rhombohedral Ga2Ni7Ca3 (R-3m) by r2SCAN meta-GGA → R at λ = 450 nm 47 %, R at λ = 550 nm 58 %, R at λ = 633 nm 63 %, R at λ = 650 nm 64 %
SrIrCuGa (R3m) by r2SCAN meta-GGA → R at λ = 450 nm 48 %, R at λ = 550 nm 52 %, R at λ = 633 nm 57 %, R at λ = 650 nm 58 %
cubic Laves phase Pd2Sr (Fd-3m) by r2SCAN meta-GGA → R at λ = 450 nm 46 %, R at λ = 550 nm 61 %, R at λ = 633 nm 57 %, R at λ = 650 nm 56 %
Pu5Ir3 (I4/mcm) by r2SCAN meta-GGA → R at λ = 450 nm 52 %, R at λ = 550 nm 56 %, R at λ = 633 nm 59 %, R at λ = 650 nm 59 %
tetragonal Mg2ScSb (P4/mmm) by r2SCAN meta-GGA → R at λ = 450 nm 45 %, R at λ = 550 nm 47 %, R at λ = 633 nm 42 %, R at λ = 650 nm 42 %
Li2Pd3Al (P-3m1) by r2SCAN meta-GGA → R at λ = 450 nm 58 %, R at λ = 550 nm 64 %, R at λ = 633 nm 67 %, R at λ = 650 nm 68 %
cubic CoFeZr2 (Fm-3m) by r2SCAN meta-GGA → R at λ = 450 nm 51 %, R at λ = 550 nm 51 %, R at λ = 633 nm 53 %, R at λ = 650 nm 52 %
YHfRh2 (P4/mmm) by r2SCAN meta-GGA → R at λ = 450 nm 37 %, R at λ = 550 nm 40 %, R at λ = 633 nm 45 %, R at λ = 650 nm 46 %
monoclinic Ga3Ru2La3 (C2/m) by r2SCAN meta-GGA → R at λ = 450 nm 51 %, R at λ = 550 nm 54 %, R at λ = 633 nm 55 %, R at λ = 650 nm 55 %
tetragonal Pd2Ca5Sb (I4/mcm) by r2SCAN meta-GGA → R at λ = 450 nm 37 %, R at λ = 550 nm 37 %, R at λ = 633 nm 42 %, R at λ = 650 nm 41 %
monoclinic RhLaC2 (Cc) by r2SCAN meta-GGA → R at λ = 450 nm 45 %, R at λ = 550 nm 43 %, R at λ = 633 nm 48 %, R at λ = 650 nm 49 %
rhombohedral GaPd6Ba2P (R-3m) by r2SCAN meta-GGA → R at λ = 450 nm 51 %, R at λ = 550 nm 48 %, R at λ = 633 nm 48 %, R at λ = 650 nm 48 %
hexagonal RhLa (P63/mmc) by r2SCAN meta-GGA → R at λ = 450 nm 50 %, R at λ = 550 nm 47 %, R at λ = 633 nm 45 %, R at λ = 650 nm 46 %
tetragonal Co2TiSc (P4/mmm) by r2SCAN meta-GGA → R at λ = 450 nm 56 %, R at λ = 550 nm 51 %, R at λ = 633 nm 48 %, R at λ = 650 nm 47 %
ZrFeAs (I4/mmm) by r2SCAN meta-GGA → R at λ = 450 nm 46 %, R at λ = 550 nm 52 %, R at λ = 633 nm 53 %, R at λ = 650 nm 53 %
Sr4AgAu (P4/mmm) by r2SCAN meta-GGA → R at λ = 450 nm 68 %, R at λ = 550 nm 76 %, R at λ = 633 nm 70 %, R at λ = 650 nm 69 %
tetragonal NiBa2 (P42/mnm) by r2SCAN meta-GGA → R at λ = 450 nm 52 %, R at λ = 550 nm 55 %, R at λ = 633 nm 56 %, R at λ = 650 nm 56 %
hexagonal Cu3Pd2La (P6/mmm) by r2SCAN meta-GGA → R at λ = 450 nm 53 %, R at λ = 550 nm 58 %, R at λ = 633 nm 57 %, R at λ = 650 nm 58 %
CaNiZnGe2 (I-4m2) by r2SCAN meta-GGA → R at λ = 450 nm 52 %, R at λ = 550 nm 40 %, R at λ = 633 nm 36 %, R at λ = 650 nm 36 %
tetragonal Pd9Ta2Zr (I4/mmm) by r2SCAN meta-GGA → R at λ = 450 nm 55 %, R at λ = 550 nm 52 %, R at λ = 633 nm 51 %, R at λ = 650 nm 51 %
tetragonal Rh5Ru (P4/mmm) by r2SCAN meta-GGA → R at λ = 450 nm 77 %, R at λ = 550 nm 81 %, R at λ = 633 nm 82 %, R at λ = 650 nm 82 %
rhombohedral YLaAsSe (R3m) by r²SCAN+rVV10 → R at λ = 450 nm 28 %, R at λ = 550 nm 24 %, R at λ = 633 nm 14 %, R at λ = 650 nm 13 %
tetragonal Ir2Nb2Y (I4/mmm) by r2SCAN meta-GGA → R at λ = 450 nm 45 %, R at λ = 550 nm 47 %, R at λ = 633 nm 46 %, R at λ = 650 nm 45 %
tetragonal SnGa3Rh4La2 (P-4m2) by r2SCAN meta-GGA → R at λ = 450 nm 50 %, R at λ = 550 nm 56 %, R at λ = 633 nm 53 %, R at λ = 650 nm 53 %